| Crystal | Symmetry | Method | Result |
|---|---|---|---|
| ZnTi₂O | Cmcm | PBEsol+DMFT | linear specific heat coefficient γ 10.772 mJ/(mol K²) |
| Sc3Al2N5 | Immm | PET-OMAD-S (machine-learned potential) | wavenumber of the lowest-lying optical phonon at the Brillouin zone centre (negative if imaginary) 113.5 1/cm; average linear CTE at 300 K 8.902 ppm/K; thermodynamic Grüneisen parameter γ_th at 300 K 1.919; heat capacity C_p at 300 K 186.3 J/(mol K); S_298.15 149.1 J/(mol K) |
| K₆Li₂MnW₆O₂₄·12H₂O | R3̄m | harmonic phonons (r2SCAN+U+rVV10, with PBEsol+U's Born charges) | ratio of upper to lower edge of the lowest phonon band gap (r2SCAN+U, 1 if no gap) 1.06; zero-point energy (r2SCAN+U) 145.0 meV per atom; lattice vibrational entropy at 298 K from r²SCAN+U harmonic phonons 1305 J/(mol K); r2SCAN+U harmonic constant-volume heat capacity at 298 K 1178 J/(mol K) |
| Y₃Ba₂Si₂O₈F₅ | Pba2 | DFT-r2SCAN | phonon entropy S_ph(50 K) 36 J/(mol K); phonon entropy S_ph(100 K) 122 J/(mol K); phonon entropy S_ph(200 K) 298 J/(mol K); phonon entropy S_ph(298 K) 440 J/(mol K); phonon entropy S_ph(600 K) 738 J/(mol K); phonon entropy S_ph(1000 K) 980 J/(mol K) |